## Mg$_5$PtAg$_4$ (#123)
r2SCAN meta-GGA results
resistivity–mean free path product along the worst axis: 12.1 ×10⁻¹⁶ Ω m²

## Sr5Mg4Ag (P4/mmm)
r2SCAN meta-GGA results
resistivity–mean free path product along the worst axis: 18.2 ×10⁻¹⁶ Ω m²

## Cr$_2$CoPt$_8$ (#12)
r2SCAN meta-GGA results
resistivity–mean free path product along the worst axis: 20.9 ×10⁻¹⁶ Ω m²

## MnRh$_3$Al$_4$ (#47)
r2SCAN meta-GGA results
resistivity–mean free path product along the worst axis: 43.8 ×10⁻¹⁶ Ω m²